DFT results

r2SCAN gives Al₂IrPdTi₂ (#187) a volume of the unit cell (6 atoms) of 90.24 Å³ and a volume per atom of 15.04 Å³.

r2SCAN gives Cl₆NaRb₂Sb (#225) a volume of the unit cell (Z = 4) of 1210 Å³ and a volume per atom of 30.24 Å³.

r2SCAN predicts that AlPtTa (#216) has a volume of the unit cell of 219.8 Å³, a number of atoms in the cell of 12 and a volume per atom of 18.31 Å³.

LDA gives C₂O₄Pb (#2) a volume of the unit cell (Z = 2) of 173.0 Å³.

PBEsol gives CrGaMn₂ (#225) (remark: doubtful) a volume of the unit cell (Z = 4) of 181.6 Å³.

r2SCAN gives epsilon-NbN (P63/mmc) a volume of the unit cell (8 atoms) of 85.68 Å³.

r2SCAN gives BaLaPt2Sb2 (P-3m1) a volume of the unit cell of 166.8 Å³ and a number of formula units Z of 1.

PET-OMAD-S (machine-learned potential) predicts that Hg₂SeTe₂Zn (#5) (remark: doubtful: it relaxed to a cell whose proportions differ from the given one's by over 8%) has a volume of the unit cell of 325.1 Å³ and a number of formula units Z of 2.

rev-vdW-DF2 predicts that PtS₈Sn₂Ta (#10) has a volume of the unit cell (Z = 1) of 255.8 Å³.

HSE06 gives Co₂FeSi (#225) a volume of the unit cell (16 atoms) of 177.1 Å³.

PBEsol gives TaTi3Si4 (Pmmm) a volume of the unit cell of 115.9 Å³ and a number of formula units Z of 1.

PBE+U gives I₃NiO₉ (#143) a volume of the unit cell (26 atoms) of 392.3 Å³.